Computed values

- C4GeMoW2 (P3m1, no. 156), -1% biaxial strain in the (11-20) plane: r2SCAN+rVV10 volume per atom 12.4 Å3/atom
- MgSb2Se4 (C2/m, no. 12): HSE06 with spin–orbit coupling undoped Seebeck coefficient at 600 K in the density-of-states scattering model -863 μV/K, undoped Seebeck coefficient at 900 K in the density-of-states scattering model -580 μV/K
- Ga_Si substitutional impurity at the ZrSi(001)∥Si(111) interface, 1.95×10¹⁴ per cm²: DFT-r2SCAN (remark: an idealized interface; this method failed its lab check) electron barrier height 0.58 eV, hole Schottky barrier height 0.20 eV
- scheelite-type CaO4Se, native Ca interstitial: DFT-HSE06 (remark: further charges may be stable) (2+/0) thermodynamic transition level above the valence band edge 3.47 eV, (2+/0) thermodynamic transition level below the conduction band edge 2.30 eV
- Mg8In3Sn2 (Cmmm): DFT-r2SCAN main component V_zz of the EFG tensor at Sn 6.59 ×10²¹ V/m², η of the EFG at Sn 0.24
- Cr3O24P6Sb (P1, no. 1): r2SCAN+U Curie point 179 K, T_MFA 366 K, θ_CW 286 K, spin wave (SW) bandwidth W_SW 252 meV, spin wave stiffness D 280 meV Å², exchange stiffness constant A_ex 1.3 pJ/m
- zirconium silicon sulfide/ML tin monosulfide: r2SCAN+rVV10 unrelaxed work of separation W_sep 0.332 J/m2, interlayer spacing at the contact 3.14 Å, work function Φ of the contact 4.83 eV, sheet-induced vacuum level shift -0.186 eV
- K2ScSbTe3S (Pm), -2.4% uniaxial strain along [001]: DFT-r2SCAN ε_s 21.3